Q: What does GFN1-xTB (tight binding) give for rutile TiO2 (P42/mnm, no. 136)?
A: The lowest Γ-point phonon frequency excluding acoustic modes (imaginary reported as negative) is -174.8 cm-1.

Q: What does r²SCAN give for B5N3PAs (Imm2) (+3% biaxial strain in the (100) plane)?
A: The lowest Γ-point phonon frequency excluding acoustic modes (imaginary reported as negative) is 161.0 cm-1.

Task: estimate the WC result for RbCl2F (P4/mmm).
Answer: lowest Γ-point phonon frequency excluding acoustic modes (imaginary reported as negative) 50.94 cm-1

Task: estimate the PET-OMat-S (machine-learned potential) result for BiMoN3 (Cmcm, no. 63) (biaxially strained by -1% in the (001) plane).
Answer: lowest Γ-point phonon frequency excluding acoustic modes (imaginary reported as negative) 49.69 cm-1

Task: estimate the r²SCAN result for Co3Al2 (R-3m, no. 166).
Answer: lowest Γ-point phonon frequency excluding acoustic modes (imaginary reported as negative) 120.0 cm-1

Q: What does HSE06 give for TaW3 (Immm) (-1% biaxial strain in the (001) plane)?
A: The lowest Γ-point phonon frequency excluding acoustic modes (imaginary reported as negative) is 149.3 cm-1.

Q: What does optPBE-vdW give for CaMg2Pd3 (P4/mmm, no. 123)?
A: The lowest Γ-point phonon frequency excluding acoustic modes (imaginary reported as negative) is 74.36 cm-1.

Task: estimate the PBEsol result for Hf2PdIn (P4/mmm, no. 123).
Answer: lowest Γ-point phonon frequency excluding acoustic modes (imaginary reported as negative) 82.68 cm-1, ρab (phonon-limited, 300 K) 31.02 micro-ohm cm, ρph(300 K) along c 23.91 micro-ohm cm, λ 0.470 and mean free path le of conduction electrons at 300 K 5.059 nm

Q: What does PBEsol give for NaAgPtH6 (P312)?
A: The lowest Γ-point phonon frequency excluding acoustic modes (imaginary reported as negative) is 36.53 cm-1, the mean clamped-ion dielectric constant is 4.683, the static refractive index n(0) averaged over directions is 2.164 and the Δn (ne − no) is -0.540.

Task: estimate the r²SCAN result for In3AlAs4 (R3m, no. 160).
Answer: lowest Γ-point phonon frequency excluding acoustic modes (imaginary reported as negative) 38.33 cm-1

Q: What does r²SCAN give for Nb5Cr (Cmmm, no. 65)?
A: The lowest Γ-point phonon frequency excluding acoustic modes (imaginary reported as negative) is 124.8 cm-1.

Q: What does HSE06 give for LaNiGe2Sn (I4mm, no. 107) (constrained to the LaPtGe2Sn lattice)?
A: The lowest Γ-point phonon frequency excluding acoustic modes (imaginary reported as negative) is 76.59 cm-1.

Task: estimate the PBEsol result for Ta3Nb2Rh (P4/mmm).
Answer: lowest Γ-point phonon frequency excluding acoustic modes (imaginary reported as negative) 73.49 cm-1, ρab (phonon-limited, 300 K) 15.90 micro-ohm cm, ρph(300 K) along c 33.03 micro-ohm cm, λ 0.633 and mean free path le of conduction electrons at 300 K 5.359 nm

Task: estimate the HSE06 result for TiRhAg2 (I4/mmm, no. 139) (at p = 3 GPa).
Answer: lowest Γ-point phonon frequency excluding acoustic modes (imaginary reported as negative) -59.20 cm-1

Q: What does r²SCAN give for Co3Si (P63/mmc, no. 194) (biaxially strained by +1% in the (10-10) plane)?
A: The lowest Γ-point phonon frequency excluding acoustic modes (imaginary reported as negative) is 45.89 cm-1.

Q: What does HSE06 give for AuCu2Zn (I-4m2, no. 119) (remark: doubtful: differences from other cells or methods may come from unequal k-meshes, smearings or other settings)?
A: The lowest Γ-point phonon frequency excluding acoustic modes (imaginary reported as negative) is 92.41 cm-1.

Q: What does PET-OMat-S (machine-learned potential) give for DyCoSi (P4/nmm)?
A: The lowest Γ-point phonon frequency excluding acoustic modes (imaginary reported as negative) is 101.8 cm-1.

Q: What does PBEsol give for Sr4SiGeO8 (F222) (+0.75% shear strain between [100] and [001])?
A: The lowest Γ-point phonon frequency excluding acoustic modes (imaginary reported as negative) is 69.90 cm-1.

Task: estimate the r²SCAN result for BeHg4Te5 (I-4, no. 82).
Answer: lowest Γ-point phonon frequency excluding acoustic modes (imaginary reported as negative) 24.37 cm-1

Task: estimate the HSE06 result for MgCd3S4 (R3m, no. 160) (biaxially strained by -4.5% in the (10-10) plane).
Answer: lowest Γ-point phonon frequency excluding acoustic modes (imaginary reported as negative) 30.40 cm-1

Q: What does rVV10 give for V5WFe4 (P4/mmm)?
A: The lowest Γ-point phonon frequency excluding acoustic modes (imaginary reported as negative) is 60.28 cm-1.

Task: estimate the r²SCAN result for Mg4Bi2O (I4/mmm, no. 139).
Answer: lowest Γ-point phonon frequency excluding acoustic modes (imaginary reported as negative) 65.26 cm-1

Q: What does EAM (force field) give for Ta2AgPdAl2 (C2/m, no. 12) (remark: doubtful: it relaxed to a cell whose proportions differ from the given one's by over 8%)?
A: The lowest Γ-point phonon frequency excluding acoustic modes (imaginary reported as negative) is -68.92 cm-1.

Q: What does PBEsol give for SrCu4Sb2 (R-3m, no. 166) (constrained to the SrCu4As2 lattice)?
A: The lowest Γ-point phonon frequency excluding acoustic modes (imaginary reported as negative) is 55.61 cm-1.